Q: What does r2SCAN+U give for Ba₃MnGe₂O₈ (P3̄m1)?
A: The main component V_zz of the EFG tensor at Mn is -1.52 ×10²¹ V/m², the quadrupole asymmetry parameter for manganese is 0.00, the magnitude of the Mn quadrupole coupling constant is 12.2 MHz, the Mn NQR frequency ν_NQR (highest line) is 3.65 MHz, the main component V_zz of the EFG tensor at Ge is -6.82 ×10²¹ V/m² and the quadrupole asymmetry parameter for germanium is 0.01.

Task: estimate the DFT-r2SCAN result for BiRuO4 (Pc).
Answer: T_MF 611 K, asymptotic Curie temperature -537 K, bandwidth of the spin-wave dispersion 143 meV and maximum spin wave speed c_max 61 km/s

Task: estimate the r2SCAN with spin–orbit coupling result for hole carriers in Sn₃(PO₄)F₃ (R3).
Answer: Seebeck coefficient S at T = 600 K and doping concentration 1e+18 cm⁻³ 816 uV/K, Seebeck coefficient S at T = 600 K and doping concentration 1e+19 cm⁻³ 618 uV/K, Seebeck coefficient S at T = 600 K and doping concentration 1e+20 cm⁻³ 420 uV/K and Seebeck coefficient S at T = 600 K and doping concentration 1e+21 cm⁻³ 221 uV/K

Task: estimate the DFT-r2SCAN result for LaIr₅Si₂(103) (Immm).
Answer: vacuum work function 4.41 eV

Task: estimate the r2SCAN with HSE06 band edges result for a N-on-S substitution in Sc₂S₃ (Fddd) (site 32h at 0.12 0.37 0.21, in the growth that favours it most).
Answer: ΔH_f (E_F = E_VBM + E_g/2) 1.61 eV

Q: What does DFT-r2SCAN give for AgZnInTe₃ (C222) (temperature: 300)?
A: The κ_L along the highest-κ direction at 300 K (r2SCAN, BTE) is 2.34 W m⁻¹ K⁻¹, the average lattice thermal conductivity κ_L at 300 K without isotope scattering (Boltzmann transport equation, r2SCAN) is 2.17 W m⁻¹ K⁻¹, the relative weight of four-phonon processes in the scattering of heat-conducting phonons at 300 K (r2SCAN Boltzmann transport) is 23.9 %, the mean free path above which phonons carry half of the heat at 300 K (Boltzmann transport, r²SCAN) is 84.2 nm, the aa component of the lattice thermal conductivity tensor at 300 K (BTE with r2SCAN force constants) is 2.34 W m⁻¹ K⁻¹ and the phonon thermal conductivity along b at 300 K from r²SCAN Boltzmann transport calculations is 1.84 W m⁻¹ K⁻¹.

Task: estimate the DFT-HSE06 result for Ti₂Ru₄Ni₂B (I4/mmm).
Answer: ΔH_f -0.48 eV per atom

Q: What does DFT-r2SCAN give for LuMoO₄Cl (P1̄)?
A: The electron DOS effective mass is 1.9 mₑ, the N_c at 300 K is 6.8e+19 cm^-3, the E_CB2 − E_CB1 is 0.24 eV, the effective mass of holes is 1.9 mₑ, the effective hole mass for density of states calculations is 5.8 mₑ and the effective DOS N_v (T = 300 K) is 3.5e+20 cm^-3.

Task: estimate the DFT-r2SCAN result for Pd₅ZnS (P4/mmm).
Answer: small-sphere absorption in water over the 400–700 nm range 16 μm²/μm³ and small-sphere absorption in water over the 700–1350 nm range 2.9 μm²/μm³

Q: What does DFT-HSE06 give for Hf₃NbC₄ (P4/mmm) (on the lattice of Hf3ZrC4)?
A: The calculated band-gap energy is 0.00 eV.

Q: What does r2SCAN+rVV10 give for Sr₂GaSnSe₅ (Cmc2₁)?
A: The resistivity–mean free path product along the worst axis is 87.5 ×10⁻¹⁶ Ω m².

Q: What does r2SCAN+rVV10 give for Cs₂Nb₃O₅Cl₇ (C2/c) (at 300 K)?
A: The phonon frequency below which 50% of the heat is carried for a grain size of 100 nm is 205 1/cm and the phonon frequency below which 90% of the heat is carried for a grain size of 100 nm is 727 1/cm.

Q: What does DFT-r2SCAN give for Ca3Sn2O7 (Cmc21)?
A: The static relative permittivity is 13.5.

Task: estimate the r2SCAN+U result for BaMn(SeO₄)₂ (R3̄).
Answer: magnitude of the Mn quadrupole coupling constant 6.09 MHz, Mn NQR frequency ν_NQR (highest line) 1.83 MHz, main component V_zz of the EFG tensor at Se -0.75 ×10²¹ V/m² and quadrupole asymmetry parameter for selenium 0.00

Task: estimate the DFT-r2SCAN result for AgCuF₆ (P312).
Answer: vib. free energy (50 K) 53 meV/atom, vib. free energy (100 K) 51 meV/atom, vib. free energy (200 K) 40 meV/atom, vib. free energy (298 K) 21 meV/atom, vib. free energy (600 K) -78 meV/atom and vib. free energy (1000 K) -265 meV/atom

Q: What does SCAN give for MnAl₂ (P4/mmm) (on the lattice of MnGa2)?
A: The magnetization M is 0.62 μ_B/atom.

Task: estimate the r2SCAN+rVV10 result for Tl2SiSe2S (C2/m) (remark: elastically unstable).
Answer: elastic stiffness constant C46 4.3 GPa

Task: estimate the MACE-MPA-0 (machine-learned potential) result for BaZrTiO₅ (C2/c).
Answer: arithmetic mean of the Voigt and Reuss shear moduli 38.49 GPa, modulus of elasticity (Hill average) 101.8 GPa, ν_H 0.323, isotropic aggregate V_P 5.663 km/s, isotropic aggregate V_S 2.895 km/s and Debye temperature derived from elastic moduli 382.3 K

Q: What does r2SCAN+rVV10 give for MgCdSe₂ (Pc)?
A: The vib. free energy (50 K) is 27 meV/atom, the vib. free energy (100 K) is 21 meV/atom, the vib. free energy (200 K) is -3 meV/atom, the vib. free energy (298 K) is -37 meV/atom, the vib. free energy (600 K) is -187 meV/atom and the vib. free energy (1000 K) is -445 meV/atom.

Task: estimate the DFT-r2SCAN result for Ag4ZnAl3 (P-6m2).
Answer: rms electron velocity at the Fermi level 10.10 10⁵ m/s, plasma energy along the a direction 6.08 eV, plasma frequency for light polarized along b 6.08 eV and plasma frequency along the c axis 6.68 eV

Task: estimate the DFT-PBEsol result for ZnCd₂SeTe₂ (P3m1).
Answer: mass per unit volume 5.732 g cm⁻³, nearest-neighbor distance averaged over all atoms 2.665 Å, cell length a 4.389 Å, cell parameter along the c axis 10.84 Å and mean bond length between the Zn site and its 4 nearest neighbours 2.610 Å

Q: What does HSE06+D3 give for V₆O₁₃ (C2/m)?
A: The spin moment at the V site is 0.80 μB and the spin moment at the O site is 0.22 μB.

Q: What does r2SCAN+SOC give for a Nb-on-Al substitution in D0c Pt₃Al (25% Nb)?
A: The mean density of states in a window of roughly ±0.4 eV centred on E_F is 0.449 states/eV per atom.

Q: What does HSE06 with spin–orbit coupling give for conduction-band electrons in MgSc₂HfN₄ (P2/m)?
A: The peak thermoelectric power factor per relaxation time at 900 K for a thermopower magnitude of 100 μV/K or more is 26 ×10¹⁰ W/(m K² s).